DFT results

| crystal | symmetry | theory | remark | d(log moment)/d(log volume) | bulk modulus B [GPa] |
|---|---|---|---|---|---|
| LaFeGeSi | P2$_{1}$/m, No. 11 | r²SCAN | - | 2.09 | 86.8 |
| Sr6Ca2Mg | P42/mnm | r²SCAN | - | 2.09 | 13.4 |
| γ′-Fe$_{3}$PdN | - | r²SCAN | - | 0.52 | 201 |
| intermetallic Mn$_{3}$Pd$_{12}$Ga | P4/mmm, No. 123 | r²SCAN | - | 0.34 | 165 |
| intermetallic Nb$_{3}$Fe$_{7}$CoAl | P3m1, No. 156 | r²SCAN | - | 1.21 | 171 |
| NdTiGe (neodymium titanium germanide) | P4/nmm, No. 129 | r²SCAN | 4f moments left out | 0.01 | 78.3 |
| intermetallic MgTiFe$_{4}$ | F$\bar{4}$3m, No. 216 | r²SCAN | - | 1.19 | 107 |
| intermetallic Nb$_{3}$Cr | R$\bar{3}$m, No. 166 | r²SCAN | - | 3.25 | 144 |
| LiCrSi$_{2}$O$_{6}$ | C2/c, No. 15 | r2SCAN+U | - | 0.11 | 134 |
| BaAgVTe$_{3}$ (barium silver vanadium telluride) | P2$_{1}$/m, No. 11 | r2SCAN+rVV10 | - | 0.48 | 40.7 |
| intermetallic CeCuSn | P6$_{3}$/mmc, No. 194 | r²SCAN | - | 0.13 | 66.3 |
| Ac$_{3}$ZnGe (actinium zinc germanide) | C2/m, No. 12 | r²SCAN | - | 1.72 | 37.5 |